DFT results

With r2SCAN, we obtain for wadsleyite (Mg2SiO4) (Imma) (+3.6% biaxial strain in the (001) plane) a longest distance from Si to its first shell of neighbours of 1.728 Å and a strain normal to the (001) plane of -2.451 %.

With r2SCAN, we obtain for Y₄RuRh (C2/c, #15) an absorption of a small sphere in water (400 to 700 nm) of 14 μm²/μm³ and an absorption of a small sphere in water (700 to 1350 nm) of 6.2 μm²/μm³.